{"compound": "NaLiC2O4", "space_group": "P-1", "method": "r²SCAN+rVV10", "net magnetic moment [μB per formula unit]": 0.00}
{"compound": "alpha-CoI2", "space_group": "P-3m1", "method": "LDA", "net magnetic moment [μB per formula unit]": 1.00}